First-principles data

formula; space group; method; remark; magnetic moment [μB per formula unit]
Co2V2O7; P21/c; r2SCAN meta-GGA; -; 0.00
RbFe2SnBr8; P1; r2SCAN+U+rVV10; -; 0.00
bromine pentafluoride; I4; r2SCAN meta-GGA; -; 0.00
ThPa3Co4Sn4; P-62m; r2SCAN meta-GGA; -; 0.25
FeCoNi2; Cm; LAK; another spin order may be lower; 6.37
Cd2SiTe4; I-4; r2SCAN meta-GGA; -; 0.00
Y2Mn3Ge; R-3m; r2SCAN meta-GGA; -; 0.00
Li3Mn3BiAs2; P-62m; r2SCAN meta-GGA; -; 0.00
LaYO2I2; Pmma; HSE06+D3; -; 0.00
Fe3In; Pm-3n; r2SCAN meta-GGA; another spin order may be lower; 7.91
Ge3Ir2Te3; R-3; r2SCAN meta-GGA; -; 0.00
Cu2ScO4; C2/c; r2SCAN+U; -; 0.00
MnFe3Al2; P-3m1; r2SCAN meta-GGA; another spin order may be lower; 9.84
Mn4AlBi4; I4/m; r2SCAN meta-GGA; -; 15.10
BaCaGa4O8; Imm2; r2SCAN meta-GGA; -; 0.00
Ru2Ga; P63/mmc; DFT-LDA; another spin order may be lower; 0.83